Computed values

| Formula | Symmetry | System | Theory | Remark | Result |
|---|---|---|---|---|---|
| 2H-WS2 | P63/mmc | F on S's site | DD-RSH-CAM | - | transition level above valence band (+1/0) 0.59 eV; transition level below conduction band (+1/0) 1.11 eV; transition level above valence band (0/-1) 1.58 eV; transition level below conduction band (0/-1) 0.13 eV |
| GeTa2O6 | Cc | interstitial germanium (Ge_i) | r2SCAN with HSE06 band edges | further charges may be stable | transition level above valence band (+4/+2) 1.42 eV; transition level below conduction band (+4/+2) 1.88 eV; transition level above valence band (+2/0) 3.00 eV |